First-principles data

DFT (r2SCAN) predicts that Ca₄La₂Co₉Ni₄Sb in #140 has a unit cell volume of 1487 Å³, a number of formula units Z of 4 and a volume per atom of 18.59 Å³.

optB86b-vdW predicts that AuSiP in #187 has a unit cell volume of 121.9 Å³ and a number of formula units Z of 2.

DFT (r2SCAN) predicts that rock-salt lanthanum monotelluride in #225 has a unit cell volume of 273.9 Å³, a number of formula units Z of 4 and a volume per atom of 34.24 Å³.

BLYP gives Eu3In2P4 in Pnnm a unit cell volume (18 atoms) of 493.2 Å³ and a volume per atom of 27.40 Å³.